Calculated properties

When Sc2TiSnO6 in P-3 is calculated with r2SCAN+rVV10, the magnetic moment is 0.00 μB/formula unit.
We ran DFT-PBE on Gd8MgZn in P4/mmm, #123 and found that its total magnetic moment is 30.05 μB/formula unit.
When rutile CrO2 is calculated with DFT-HSE06, the magnetic moment is 2.00 μB/formula unit.
When MoVSe4 in P-6m2, #187 is calculated with optB88-vdW, the magnetic moment is 0.89 μB per formula unit.
When PtZn3 in P6_3/mmc, #194 is calculated with DFT-r2SCAN, the net magnetic moment is 0.00 μB per formula unit.
We ran DFT-r2SCAN on CoPd3Ge4 in Pm, #6 and found that its magnetic moment is 0.00 μB per formula unit.
When TaVB2 in Cmcm, #63 is calculated with DFT-PBEsol, the total magnetic moment is 0.00 μB/formula unit.
When AcNiO2F in I4/mcm is calculated with r2SCAN+U, the magnetic moment is 0.00 μB/formula unit.
When Rb3LiMn2ScF11 in Fmmm, #69 is calculated with r2SCAN+U, the net moment is 0.00 μB per formula unit.
We ran vdW-DF-cx on Pd2Te in Cmcm and found that its total magnetic moment per formula unit is 0.00 μB.
We ran DFT-r2SCAN on Ce4Co2Sn5 in C2/m, #12 and found that its magnetic moment is 0.00 μB/formula unit.
When Ni3PdZn4 in I4/mmm, #139 is calculated with DFT-r2SCAN, the total magnetic moment is 0.00 μB/formula unit.
When BaYCr3O7 in Cmm2, #35 is calculated with DFT-r2SCAN (remark: another spin order may be lower), the total spin moment is 9.0 μB/formula unit.
We ran r2SCAN+rVV10 on Y4ZnTe3 in Cmmm and found that its total spin moment is 0.00 μB per formula unit.
When Y3Co2Ni7 in R-3m, #166 is calculated with DFT-r2SCAN, the net magnetic moment is 4.60 μB/formula unit.
When Th3Ni8Ge8 in I4/mmm is calculated with DFT-r2SCAN, the total spin moment is 0.00 μB per formula unit.
When TlScF4 in Cmcm, #63 is calculated with r2SCAN0, the total spin moment is 0.00 μB/formula unit.
We ran DFT-r2SCAN on Nd5Si3C in P6_3/mcm, #193 (remark: 4f moments left out) and found that its total spin moment is 0.00 μB per formula unit.
When Mg3HfNi8Ga4 in P-6m2, #187 is calculated with DFT-r2SCAN, the total spin moment is 0.00 μB per formula unit.
When AgPN2 in I-42d, #122 is calculated with r2SCAN+rVV10, the magnetic moment is 0.00 μB per formula unit.
We ran PBE0 on CeCu2Si2 in I4/mmm, #139 and found that its total spin moment is 1.06 μB per formula unit.
When TiV2Tc3 in P-3m1 is calculated with DFT-r2SCAN, the magnetic moment is 0.00 μB/formula unit.
We ran r2SCAN+rVV10 on Al3Se2S2 in C2/m, #12 and found that its net magnetic moment is 0.00 μB per formula unit.
When Sc2Ti3Ir in R-3m, #166 is calculated with revTPSS (remark: another spin order may be lower), the net moment is 3.28 μB/formula unit.